| crystal | space group | theory | result |
|---|---|---|---|
| BiSF | Pnma, orthorhombic | r²SCAN+D3(BJ) | unit-cell volume 224.6 Å³; number of formula units Z 4 |
| AgH$_4$WNS$_4$ | I-4, tetragonal | PET-OMAD-S+D3(BJ) (machine-learned potential) | unit-cell volume (22 atoms) 331.0 Å³ |
| Ni$_3$Ga$_4$ | C2/m, monoclinic | PBE | unit-cell volume (14 atoms) 207.1 Å³ |
| Ca$_4$BiSbO | I4mm, tetragonal | r²SCAN+rVV10 | unit-cell volume 360.1 Å³; number of formula units Z 2; volume per atom 25.72 Å³ |